Calculated properties

* amorphous Zn55Al26In13Si6 oxide: r2SCAN+rVV10 (remark: a learned potential made the glass) mass density ρ<sub>m</sub> 4.83 g cm⁻³
* Ge–S glass (19 at.% Ge and 81 at.% S): a learned potential dens. 2.249 g cm⁻³, number of atoms per unit volume 34.052 atoms/nm³, ⟨CN⟩ 2.386
* Al-Si-Hf-O-N glass (cation ratio Al:Si:Hf = 42:36:22, N/(N+O) = 0.21): r2SCAN+rVV10 (remark: a learned potential made the glass) mass density ρ<sub>m</sub> 4.57 g cm⁻³
* SnGe2As3 (Cm): r2SCAN+D3(BJ) crystallographic density D<sub>x</sub> 5.428 g cm⁻³, average nearest-neighbor distance ⟨d<sub>NN</sub>⟩ 2.488 Å, unit cell dimension a 16.05 Å, b-axis length 3.874 Å, c lattice constant 9.784 Å, conventional unit cell angle β 100.6 °
* EuGa<sub>2</sub>Al<sub>2</sub> (I4/mmm, tetragonal): r2SCAN crystallographic density D<sub>x</sub> 5.75 g cm⁻³
* Sr15Cu8PdO24 (C2): HSE06 crystallographic density D<sub>x</sub> 5.59 g cm⁻³, energy above the convex hull of competing phases 53 meV per atom
* Th<sub>3</sub>RuTe<sub>2</sub> (Cmcm, orthorhombic): r2SCAN+rVV10 crystallographic density D<sub>x</sub> 10.63 g cm⁻³, energy above the convex hull of competing phases 207 meV per atom, atomization energy per atom 5.96 eV/atom, total density of states (TDOS) at E<sub>F</sub> 0.76 per eV per atom
* amorphous Si42Nb32Ge26 oxide: r2SCAN+rVV10 (remark: a learned potential made the glass; the cells have voids) mass density ρ<sub>m</sub> 3.24 g cm⁻³
* DyPd7Au4 (P4/mmm, No. 123): r2SCAN crystallographic density D<sub>x</sub> 14.23 g cm⁻³, energy above the convex hull of competing phases 41 meV per atom, total density of states (TDOS) at E<sub>F</sub> 0.62 per eV per atom
* Ti<sub>5</sub>Mn<sub>7</sub>N<sub>2</sub> (I-4m2, tetragonal): r2SCAN crystallographic density D<sub>x</sub> 6.02 g cm⁻³, atomization energy per atom 4.54 eV/atom, total density of states (TDOS) at E<sub>F</sub> 0.57 per eV per atom
* Si3B2N6 (I-43m): r2SCAN crystallographic density D<sub>x</sub> 2.62 g cm⁻³, energy above the convex hull of competing phases 218 meV per atom, atomization energy per atom 6.11 eV/atom
* Si–As–Se glass (15 at.% Si, 6 at.% As and 79 at.% Se): r2SCAN+rVV10 (remark: a learned potential made the glass) dens. 3.806 g cm⁻³, E-modulus 12.270 GPa, CN_avg 2.360, average bond length d<sub>avg</sub> 2.337 Å, formation energy per atom -0.150 eV/atom
* amorphous Si16Sb12Te49S23: r2SCAN+rVV10 (remark: a learned potential made the glass) dens. 4.390 g cm⁻³, E-modulus 15.811 GPa, CN_avg 2.500, average bond length d<sub>avg</sub> 2.537 Å, formation energy per atom -0.173 eV/atom
* Mg2SSe (R-3m): r2SCAN crystallographic density D<sub>x</sub> 3.502 g cm⁻³, average nearest-neighbor distance ⟨d<sub>NN</sub>⟩ 2.648 Å, unit cell dimension a 3.768 Å, c lattice constant 18.47 Å, mean distance between the magnesium site and the 6 closest atoms 2.665 Å
* CaAg<sub>2</sub>Sn<sub>2</sub> (I4/mmm, tetragonal): r2SCAN crystallographic density D<sub>x</sub> 6.69 g cm⁻³
* MgHgSn<sub>2</sub>P<sub>4</sub> (I-4, tetragonal): r2SCAN+rVV10 crystallographic density D<sub>x</sub> 4.88 g cm⁻³, energy above the convex hull of competing phases 43 meV per atom, atomization energy per atom 3.16 eV/atom
* InGaZnSnO<sub>x</sub> glass (In:Ga:Zn:Sn = 49:22:22:7): r2SCAN+rVV10 (remark: a learned potential made the glass) dens. 6.336 g cm⁻³, E-modulus 113.260 GPa, cation coordination number (mean) 5.166, average bond length d<sub>avg</sub> 2.072 Å, formation energy per atom -1.795 eV/atom
* D022-TiGa3 (I4/mmm): r2SCAN crystallographic density D<sub>x</sub> 6.91 g cm⁻³, energy above the convex hull of competing phases -35 meV per atom, atomization energy per atom 3.70 eV/atom, total density of states (TDOS) at E<sub>F</sub> 0.33 per eV per atom
* ZrTi<sub>3</sub>N<sub>3</sub> (R3m, rhombohedral): r2SCAN crystallographic density D<sub>x</sub> 5.69 g cm⁻³, energy above the convex hull of competing phases 96 meV per atom, atomization energy per atom 6.54 eV/atom, total density of states (TDOS) at E<sub>F</sub> 0.33 per eV per atom
* Si-La-O-N glass (cation ratio Si:La = 86:14, N/(N+O) = 0.29): a learned potential dens. 3.173 g cm⁻³, number of atoms per unit volume 73.725 atoms/nm³, mean coordination number (CN) of cations 4.396
* BiPo2O5F (P3m1): r2SCAN crystallographic density D<sub>x</sub> 9.44 g cm⁻³, energy above the convex hull of competing phases 89 meV per atom, atomization energy per atom 3.70 eV/atom
* NbAg (Cmme, orthorhombic): r2SCAN crystallographic density D<sub>x</sub> 9.492 g cm⁻³, average nearest-neighbor distance ⟨d<sub>NN</sub>⟩ 2.790 Å, unit cell dimension a 3.485 Å, b-axis length 4.357 Å, c lattice constant 9.253 Å, mean Nb–neighbor distance (14 nearest neighbors) 3.028 Å
* Mg<sub>5</sub>CdTe<sub>2</sub>SSe<sub>3</sub> (Pmm2, orthorhombic): HSE06 crystallographic density D<sub>x</sub> 4.708 g cm⁻³, average nearest-neighbor distance ⟨d<sub>NN</sub>⟩ 2.724 Å, unit cell dimension a 3.959 Å, b-axis length 5.649 Å, c lattice constant 11.96 Å, mean S–neighbor distance (6 nearest neighbors) 2.721 Å
* LaAl<sub>3</sub>Te<sub>6</sub> (P4/ncc, tetragonal): r2SCAN+rVV10 crystallographic density D<sub>x</sub> 4.92 g cm⁻³, energy above the convex hull of competing phases 12 meV per atom, atomization energy per atom 3.90 eV/atom